Q: What does r2SCAN give for orthorhombic Zr$_{3}$Tc (space group Immm)?
A: The hull distance is 4 meV per atom, the cohesive energy is 6.07 eV/atom, the N(E$_{F}$) is 0.84 per eV per atom, the band value of the electronic specific heat coefficient is 7.92 mJ/(mol K²) and the crystallographic density D$_{x}$ is 7.49 g/cm3.

Q: What does r2SCAN give for antiperovskite Ho$_{3}$InN?
A: The hull distance is 0.0 meV per atom, the N(E$_{F}$) is 0.36 per eV per atom, the band value of the electronic specific heat coefficient is 4.25 mJ/(mol K²) and the crystallographic density D$_{x}$ is 9.60 g/cm3.

Task: estimate the r2SCAN result for monoclinic Ho$_{3}$Cu$_{4}$Sn$_{4}$ (space group C2/m) (remark: 4f levels left out).
Answer: hull distance 9 meV per atom, N(E$_{F}$) 0.20 per eV per atom, band value of the electronic specific heat coefficient 5.3 mJ/(mol K²), crystallographic density D$_{x}$ 9.13 g/cm3 and formation enthalpy with spin-orbit coupling -0.555 eV/atom

Q: What does r2SCAN+U+rVV10 give for trigonal RbPbMn$_{2}$Br$_{8}$ (space group P$\bar{3}$)?
A: The hull distance is 109 meV per atom, the N(E$_{F}$) is 0.16 per eV per atom, the band value of the electronic specific heat coefficient is 4.6 mJ/(mol K²), the crystallographic density D$_{x}$ is 4.37 g/cm3 and the formation enthalpy with spin-orbit coupling is -1.117 eV/atom.